First-principles data

C16H14CdN6S4 in P-1, no. 2
functional: r2SCAN+rVV10
shear modulus: 5.5 GPa
Young's modulus: 14.9 GPa
Poisson ratio: 0.35
density: 1.75 g/cm³
hydrostatic bulk modulus: 15.1 GPa
universal anisotropy index: 4.5